r2SCAN gives TiCu₂S₄ [Imma] a solar absorptance of an opaque sample of 55 %, a T_lum (film thickness 10 nm) of 42 %, a width of the energy range where the principal components of Re ε differ in sign of 0.00 eV and an avg. Im ε_inter for λ from 800 to 2500 nm of 26.
r2SCAN predicts that AuScGe [P-62m] has a solar absorptance of an opaque sample of 48 %, a T_lum (film thickness 10 nm) of 21 %, a width of the energy range where the principal components of Re ε differ in sign of 0.00 eV and an avg. Im ε_inter for λ from 800 to 2500 nm of 27.
r2SCAN predicts that manganese disulfide [Fd-3m] has a solar absorptance of an opaque sample of 56 %, a T_lum (film thickness 10 nm) of 31 % and an avg. Im ε_inter for λ from 800 to 2500 nm of 7.5.
r²SCAN+rVV10 gives SnLa₄GeTe₂ [P2/m] a solar absorptance of an opaque sample of 62 %, a T_lum (film thickness 10 nm) of 41 %, a width of the energy range where the principal components of Re ε differ in sign of 0.00 eV and an avg. Im ε_inter for λ from 800 to 2500 nm of 14.
r²SCAN+rVV10 predicts that Bi₄Mg₂Ba₃ [C2/m] has a solar absorptance of an opaque sample of 64 %, a T_lum (film thickness 10 nm) of 33 %, a width of the energy range where the principal components of Re ε differ in sign of 0.15 eV and an avg. Im ε_inter for λ from 800 to 2500 nm of 1.8.
r2SCAN gives AuBaSi [P-6m2] a solar absorptance of an opaque sample of 45 %, a width of the energy range where the principal components of Re ε differ in sign of 0.42 eV and an avg. Im ε_inter for λ from 800 to 2500 nm of 17.
r2SCAN predicts that ZrCu₂Na₂Se₄ [C2/m] has a solar absorptance of an opaque sample of 69 %, a T_lum (film thickness 10 nm) of 49 %, a width of the energy range where the principal components of Re ε differ in sign of 0.00 eV and an avg. Im ε_inter for λ from 800 to 2500 nm of 1.4.
r2SCAN gives niobium phosphide [I4₁md] a solar absorptance of an opaque sample of 49 %, a T_lum (film thickness 10 nm) of 22 %, a width of the energy range where the principal components of Re ε differ in sign of 0.00 eV and an avg. Im ε_inter for λ from 800 to 2500 nm of 27.
r2SCAN predicts that Al₂Sr₃Ge₃ [Cmcm] has a solar absorptance of an opaque sample of 54 %, a T_lum (film thickness 10 nm) of 24 %, a width of the energy range where the principal components of Re ε differ in sign of 0.00 eV and an avg. Im ε_inter for λ from 800 to 2500 nm of 15.
r2SCAN predicts that Ti₂PbNaO₆ [C2/c] has a solar absorptance of an opaque sample of 84 %, a T_lum (film thickness 10 nm) of 92 %, a width of the energy range where the principal components of Re ε differ in sign of 0.49 eV and an avg. Im ε_inter for λ from 800 to 2500 nm of 0.76.
r²SCAN+rVV10 predicts that AgAuTe2S2 [P2/c] has a solar absorptance of an opaque sample of 55 %, a T_lum (film thickness 10 nm) of 27 %, a width of the energy range where the principal components of Re ε differ in sign of 0.00 eV and an avg. Im ε_inter for λ from 800 to 2500 nm of 14.
r²SCAN+rVV10 predicts that Sn₂GeSe₃ [Immm] has a solar absorptance of an opaque sample of 38 %, a T_lum (film thickness 10 nm) of 8 %, a width of the energy range where the principal components of Re ε differ in sign of 0.00 eV and an avg. Im ε_inter for λ from 800 to 2500 nm of 26.
r²SCAN+rVV10 gives SnCdAg₂S₄ [Pm] a solar absorptance of an opaque sample of 78 %, a T_lum (film thickness 10 nm) of 72 %, a width of the energy range where the principal components of Re ε differ in sign of 0.00 eV and an avg. Im ε_inter for λ from 800 to 2500 nm of 2.0.
r2SCAN predicts that AlSr₂LiSi₂ [Ibam] has a solar absorptance of an opaque sample of 57 %, a T_lum (film thickness 10 nm) of 25 %, a width of the energy range where the principal components of Re ε differ in sign of 0.00 eV and an avg. Im ε_inter for λ from 800 to 2500 nm of 5.7.
r2SCAN predicts that AlNiON [P4/nmm] has a solar absorptance of an opaque sample of 67 %, a T_lum (film thickness 10 nm) of 41 %, a width of the energy range where the principal components of Re ε differ in sign of 0.25 eV and an avg. Im ε_inter for λ from 800 to 2500 nm of 7.5.
r2SCAN gives Sn₄Ba₅ [C2/m] a solar absorptance of an opaque sample of 57 %, a T_lum (film thickness 10 nm) of 32 %, a width of the energy range where the principal components of Re ε differ in sign of 0.00 eV and an avg. Im ε_inter for λ from 800 to 2500 nm of 11.
r2SCAN predicts that In₂YF₄ [I4/mmm] has a solar absorptance of an opaque sample of 40 %, a width of the energy range where the principal components of Re ε differ in sign of 4.27 eV and an avg. Im ε_inter for λ from 800 to 2500 nm of 5.5.
r2SCAN predicts that Pt₃BiO₈ [P6₃mc] has a solar absorptance of an opaque sample of 77 %, a T_lum (film thickness 10 nm) of 75 %, a width of the energy range where the principal components of Re ε differ in sign of 0.09 eV and an avg. Im ε_inter for λ from 800 to 2500 nm of 3.1.